Calculated properties

dielectric-dependent PBE0 run on amorphous Si0.5Ti0.5O1.71N0.19/4H-SiC gate stack (remark: a learned potential made the glass) finished: calculated forbidden gap width of the dielectric = 5.58 eV
r2SCAN meta-GGA run on Se_Ge substitutional impurity at the TiGe2(010)∥Ge(001) interface, 1.24×10¹⁴ per cm² (remark: the Fermi level reaches a band edge; an idealized interface; this method failed its lab check) finished: electron Schottky barrier height = 0.34 eV, Schottky barrier height for holes = 0.01 eV
r²SCAN+rVV10 run on KF·2H2O [Pmc2_1] finished: distance between the nearest oxygen and hydrogen atoms = 0.98 Å, distance between the nearest hydrogen and fluorine atoms = 1.70 Å, distance between the nearest potassium and fluorine atoms = 2.68 Å
r2SCAN meta-GGA run on YAuAl4Ge2 [R-3m] finished: imaginary part of the interband dielectric function at 3 eV = 16, imaginary part of the interband dielectric function at 5 eV = 10
r²SCAN+rVV10 shifted to the HSE06 gap run on C14H14O2Se2 [P-1] finished: refractive index at 589 nm for light polarized at 4° to a = 1.84, n (λ = 589 nm, E at 32° to c) = 2.01, refractive index n at 17° from [010] (λ = 589 nm) = 2.01
r²SCAN+SOC run on CoAuS2 [R-3m], p-type carriers (remark: The undoped crystal's own electrons and holes change the coefficient by 10 μV/K or more up to 10¹⁹ per cm³ at 600 K and up to 10²⁰ at 900 K, and the second set's often at heavier doping and lower temperature too. Those values, of which some even have their sign reversed, hang on the gap, and on giving electrons and holes the same relaxation time. r2SCAN usually makes a gap too narrow. HSE06 gives these bands a gap of 1.19 eV) finished: (PF/τ)_max (300 K) = 7.2 ×10¹⁰ W/(m K² s), (PF/τ)_max (600 K) = 23 ×10¹⁰ W/(m K² s), (PF/τ)_max (900 K) = 42 ×10¹⁰ W/(m K² s)
PET-OMat-S (machine-learned potential) run on Ir2AuZn3 [P4/mmm], Mg_Zn center (next to 4 Au, 4 Ir and 6 Zn), 1 in 12 finished: energy of substitution = -0.54 eV
r²SCAN+U run on MgCrF5 [C2/c] (remark: elastically unstable) finished: elastic constant C44 = -8.6 GPa, elastic constant C55 = 72.8 GPa, elastic constant C66 = 14.1 GPa, elastic constant C15 = 61.8 GPa, elastic constant C25 = -18.7 GPa, elastic constant C35 = -14.7 GPa
r²SCAN shifted to the HSE06 gap run on YPdScSe3 [Cmcm] finished: refractive index in the long-wavelength limit = 3.41, high-frequency dielectric constant = 11.7, real refractive index (589 nm) = 4.37, long-wavelength birefringence = 0.093, optical anisotropy Δn (589 nm) = 0.657, direct absorption onset at α = 1 μm⁻¹ = 0.99 eV
r²SCAN+rVV10 run on C23H19N3S2 [C2] finished: distance between the nearest carbon and hydrogen atoms = 1.08 Å, distance between the nearest carbon and nitrogen atoms = 1.27 Å, smallest carbon–carbon separation d_min = 1.39 Å, distance between the nearest carbon and sulfur atoms = 1.77 Å
r2SCAN meta-GGA run on La3Co3Ag [P6_3/m] finished: smallest cobalt–cobalt separation d_min = 2.35 Å, distance between the nearest lanthanum and cobalt atoms = 2.77 Å, distance between the nearest lanthanum and silver atoms = 3.38 Å
r2SCAN meta-GGA run on CaMgIn3 [I-4m2] finished: average QTAIM charge of Ca = 1.41 e, average QTAIM charge of Mg = 1.45 e, average QTAIM charge of In = -0.95 e
r2SCAN meta-GGA run on Fe2Pt8Au [C2/m] finished: magnetic moment at the Fe site = 3.49 μ_B, magnetic moment at the Au site = 0.06 μ_B
r²SCAN+SOC run on LaIrAl6 [P4/mmm], Ge_Al center (9-fold site), 1 in 24 finished: energy of substitution = 0.49 eV
r²SCAN0 run on Ba2Hg(BO3)2 [C2/m] finished: formation energy per atom = -2.49 eV per atom
HSE06 hybrid DFT run on Fe7Pt [I4/mmm] finished: V/N = 13.1 Å^3/atom